r²SCAN run on niobium finished: unit cell volume = 36.02 Å³, number of atoms in the cell = 2
r²SCAN run on Cu4ZnHgGe2Se6Te2 (space group Amm2) finished: volume of the unit cell = 764.5 Å³, number of atoms in the cell = 32
HSE06+D3 run on monoclinic C₃₂H₂₂O₂ (space group P2₁/c) finished: volume of the unit cell = 1079 Å³, number of formula units Z = 2, volume per atom = 9.636 Å³
DFT-LDA run on luzonite-type Ga₃InN₄ finished: cell volume = 96.17 Å³, number of formula units Z = 1
r²SCAN run on cubic ZnNiMgGe (space group F4̄3m) finished: volume of the unit cell = 227.5 Å³, number of formula units Z = 4, volume per atom = 14.22 Å³
PET-OMat-S (machine-learned potential) run on tetragonal CuPtMg₄ (space group I422) finished: volume of the unit cell (Z = 2) = 221.3 Å³
DFT-LDA run on tetragonal HfTe (space group P4/nmm) finished: unit cell volume (Z = 2) = 91.13 Å³
r²SCAN run on gold finished: unit-cell volume = 70.13 Å³, number of atoms in the cell = 4
r²SCAN run on monoclinic Cr₂NaS₄ (space group P2/m) finished: unit cell volume = 138.8 Å³, number of formula units Z = 1
r²SCAN run on tetragonal Al₂Mg₆Sr (space group P4/mmm) finished: unit-cell volume = 219.2 Å³, number of atoms in the cell = 9, volume per atom = 24.35 Å³
GGA-PBEsol run on orthorhombic GaAlFe₂Cr₄ (space group Pmmn) finished: unit-cell volume = 180.5 Å³, number of formula units Z = 2
GGA-PBEsol run on orthorhombic Ti₄GeN₂ (space group Cmcm) finished: unit cell volume (Z = 4) = 337.4 Å³, volume per atom = 12.05 Å³
r²SCAN run on orthorhombic SnKCsO₃ (space group Cmcm) finished: unit cell volume = 475.9 Å³, number of atoms in the cell = 24
r²SCAN run on rhombohedral Co₄As₄SeS₃ (space group R3) finished: cell volume (hexagonal axes) = 529.0 Å³, number of formula units Z = 3
BLYP run on 1T-vanadium(II) chloride (remark: it relaxed far from the starting structure) finished: cell volume = 132.4 Å³, number of atoms in the cell = 3
PET-OMAD-S (machine-learned potential) run on rhombohedral AlIn₄N₅ (space group R3m) finished: unit cell volume (hexagonal axes) = 434.7 Å³, number of formula units Z = 3
r2SCAN+SOC run on orthorhombic CdSn₂TeS₂ (space group Cmcm) finished: cell volume V (24 atoms) = 640.7 Å³
r²SCAN run on orthorhombic PdSr₂O₄ (space group Pbam) finished: unit cell volume = 198.5 Å³, number of atoms in the cell = 14, volume per atom = 14.18 Å³
DFT-LDA run on orthorhombic ZrSc₄N₅ (space group Immm) finished: volume of the unit cell (Z = 2) = 219.6 Å³, volume per atom = 10.98 Å³
r²SCAN run on tetragonal Al₃Cu₂Au (space group P4/mmm) finished: volume of the unit cell = 85.28 Å³, number of formula units Z = 1
r²SCAN run on monoclinic K₃SbBr₂F₆ (space group C2/m) finished: volume of the unit cell = 602.4 Å³, number of formula units Z = 2, volume per atom = 25.10 Å³
PET-MAD-S 1.6 (machine-learned potential) run on magnesite (MgCO3) (space group R-3c) finished: volume of the conventional unit cell (hexagonal axes, 30 atoms) = 278.4 Å³
r²SCAN run on rhombohedral GeSiO₃ (space group R3̄) (remark: doubtful) finished: conventional cell volume (hexagonal axes, 30 atoms) = 378.3 Å³, volume per atom = 12.61 Å³
PET-OMat-S (machine-learned potential) run on orthorhombic MnCd₄Se₂Te₃ (space group Imm2) (remark: not the ground state) finished: unit cell volume = 655.1 Å³, number of atoms in the cell = 20